First-principles data

Crystal	Space group	Method	Result
intermetallic ThIn<sub>3</sub>	Pm-3m	DFT-r2SCAN	density of states at the Fermi energy including spin-orbit interaction 0.59 per eV per atom
intermetallic NaCa<sub>4</sub>AgSn<sub>2</sub>	R-3m	DFT-r2SCAN	density of states at the Fermi energy including spin-orbit interaction 0.13 per eV per atom
TaNb2Se2S4	P3m1	r2SCAN+rVV10	density of states at the Fermi energy including spin-orbit interaction 0.46 per eV per atom
intermetallic Y<sub>2</sub>Pd<sub>3</sub>Au<sub>2</sub>	C2/m	DFT-r2SCAN	density of states at the Fermi energy including spin-orbit interaction 0.34 per eV per atom
lanthanum ruthenium iridium germanide La<sub>2</sub>RuIrGe<sub>4</sub>	Amm2	DFT-r2SCAN	density of states at the Fermi energy including spin-orbit interaction 0.54 per eV per atom
intermetallic Zr<sub>11</sub>Pt<sub>4</sub>Zn<sub>9</sub>	Cmmm	DFT-r2SCAN	density of states at the Fermi energy including spin-orbit interaction 0.53 per eV per atom; E<sub>coh</sub> (SOC) 4.54 eV atom⁻¹
intermetallic CaIr<sub>2</sub>Al<sub>10</sub>	Cmcm	DFT-r2SCAN	density of states at the Fermi energy including spin-orbit interaction 0.15 per eV per atom; E<sub>coh</sub> (SOC) 4.48 eV atom⁻¹
rubidium uranium selenide Rb<sub>4</sub>U<sub>3</sub>Se<sub>10</sub>	I4/mmm	r2SCAN+rVV10	density of states at the Fermi energy including spin-orbit interaction 0.69 per eV per atom
intermetallic WIr<sub>2</sub>	Cmcm	DFT-r2SCAN	density of states at the Fermi energy including spin-orbit interaction 0.58 per eV per atom; E<sub>coh</sub> (SOC) 7.13 eV atom⁻¹
intermetallic CaPd<sub>4</sub>Bi<sub>12</sub>	Im-3	r2SCAN+rVV10	density of states at the Fermi energy including spin-orbit interaction 0.42 per eV per atom
intermetallic BaPd<sub>2</sub>Sn<sub>3</sub>	C2/m	DFT-r2SCAN	density of states at the Fermi energy including spin-orbit interaction 0.41 per eV per atom
DyOs2	P63/mmc	DFT-r2SCAN	density of states at the Fermi energy including spin-orbit interaction 0.95 per eV per atom
intermetallic Ca<sub>2</sub>NiCuSn<sub>4</sub>	Amm2	DFT-r2SCAN	density of states at the Fermi energy including spin-orbit interaction 0.35 per eV per atom
Hf2CuBi3	P-4m2	DFT-r2SCAN	density of states at the Fermi energy including spin-orbit interaction 0.63 per eV per atom
Mg3Pd2Au2	C2/m	DFT-r2SCAN	density of states at the Fermi energy including spin-orbit interaction 0.31 per eV per atom
Y2AuTe	Cmcm	r2SCAN+rVV10	density of states at the Fermi energy including spin-orbit interaction 0.47 per eV per atom